Calculated properties

Within GGA-PBEsol, FeMn4Ni4 (space group I4/mmm) (remark: not the ground state; doubtful) is found to have a magnetic moment of 0.06 μB/formula unit.
Within r²SCAN, Ga4BiSb3 (space group Pmn21) is found to have a magnetic moment of 0.00 μB/formula unit.
Within PBE+U, PbBVO5 (space group P31) is found to have a magnetic moment of 0.00 μB/formula unit.
the nickel indium sulfide NiIn2S4 (space group P-3m1) was studied in r²SCAN, where its magnetic moment equals 0.00 μB/formula unit.